r2SCAN+SOC gives valence-band holes in ordered CdSn₀.₅Ge₀.₅P₂ in I-4, no. 82 (remark: The undoped crystal's own electrons and holes change the coefficient by 10 μV/K or more up to 10¹⁸ per cm³ at 900 K, and the second set's often at heavier doping and lower temperature too. Those values hang on the gap, and on giving electrons and holes the same relaxation time. r2SCAN usually makes a gap too narrow. HSE06 gives these bands a gap of 1.44 eV) a thermoelectric power (TEP) at 300 K with doping of 1e+18 per cubic centimetre of 447 uV/K, a thermoelectric power (TEP) at 300 K with doping of 1e+19 per cubic centimetre of 269 uV/K, a thermoelectric power (TEP) at 300 K with doping of 1e+20 per cubic centimetre of 137 uV/K and a thermoelectric power (TEP) at 300 K with doping of 1e+21 per cubic centimetre of 51 uV/K. r2SCAN with HSE06 band edges gives Te on As's site in FeSi4As4 in P1 (site 1a at 0.33 0.23 0.77) (remark: further charges may be stable) a transition level ε(1+/1-) measured from the VBM of 1.68 eV and a transition level ε(1+/1-) measured down from the CBM of 0.06 eV.